First-principles data

* Pm-3m NdHg(110) on P6/mmm YSi2(10-10): r2SCAN+rVV10 work of separation 1.93 J/m², shortest distance across 2.63 Å, contact potential -1.06 eV
* hexagonal thulium(0001) grown on L12 NbRh3(111): r2SCAN+rVV10 work of separation 4.27 J/m², shortest distance across 2.58 Å, contact potential -1.67 eV
* Fd-3m Ge(100) on Amm2 BaTiO3(100): r2SCAN+rVV10 work of separation 1.58 J/m², shortest distance across 1.97 Å, interface dipole 0.37 eV
* orthorhombic dinickel germanide (001) grown on orthorhombic tantalum(V) nitride (001): r2SCAN+rVV10 (remark: this method failed a lab check: work of separation) work of separation 2.82 J/m²
* Pnma ZrGe(110) on Fd-3m NdPt2(110), fit 4: r2SCAN+rVV10 work of separation 2.73 J/m², shortest distance across 2.41 Å, contact potential 0.158 eV
* cubic rubidium hexachlorotellurate (111) grown on cubic germanium(111): r2SCAN+rVV10 work of separation 0.499 J/m², shortest distance across 2.27 Å, interface dipole -0.616 eV
* Fm-3m Th(110) on P63mc AlN(11-20), fit 3: r2SCAN+rVV10 (remark: this method failed a lab check: work of separation) work of separation 2.19 J/m²
* hexagonal molybdenum disulfide (0001) grown on lorándite TlAsS2(001): r2SCAN+rVV10 work of separation 0.33 J/m², shortest distance across 3.15 Å, interface dipole 0.23 eV
* tetragonal bismuth oxytelluride (112) grown on tetragonal zirconia(001): r2SCAN+rVV10 work of separation 0.566 J/m², shortest distance across 2.32 Å
* Fm-3m TiN(100) on Cmcm BaZnOS(010): r2SCAN+rVV10 (remark: this method failed a lab check: work of separation) work of separation 0.550 J/m²
* rhombohedral Bi4Se3(0001) grown on cubic TmAu(110), coincidence cell 3: r2SCAN+rVV10 work of separation 1.70 J/m², shortest distance across 2.63 Å, contact potential 1.31 eV
* P41212 MgAs4(100) on F-43m AlAs(110): r2SCAN+rVV10 work of separation 0.82 J/m², shortest distance across 2.42 Å, interface dipole -0.11 eV
* Pmc21 AlInN2(100) [wurtzite (11-20)] on F-43m GaP(110): r2SCAN+rVV10 work of separation 1.29 J/m², shortest distance across 1.73 Å, interface dipole -0.624 eV
* P63mc ZnO(11-20) on I41/a SrWO4(001): r2SCAN+rVV10 work of separation 1.36 J/m², shortest distance across 2.00 Å, interface dipole 0.10 eV
* hexagonal silicon nitride (10-10) grown on trigonal GST(0001): r2SCAN+rVV10 work of separation 0.827 J/m², shortest distance across 2.10 Å, interface dipole 1.85 eV
* Al(111) on V-ended V2AlC(0001) (211 MAX structure): r2SCAN+rVV10 (remark: this method failed its lab check) work of separation 4.52 J/m², work of adhesion (at most twice the metal's surface energy) 2.06 J/m², contact angle 0 degrees